At the HSEsol level, Cl2HNa3 (space group #164) shows a conventional cell volume of 116.5 Å³, a number of formula units Z of 1 and a volume per atom of 19.41 Å³.
At the PBEsol level, As4Mn (space group #2) shows a unit cell volume of 177.6 Å³ and a number of atoms in the cell of 10.
At the PET-OMat-S (machine-learned potential) level, Al3NiRhRu (space group #99) shows a conventional cell volume (Z = 1) of 78.39 Å³.
According to GAM, AlH3Rb3Sb3Sc2 (space group #146) has a unit cell volume (hexagonal axes, Z = 3) of 1141 Å³.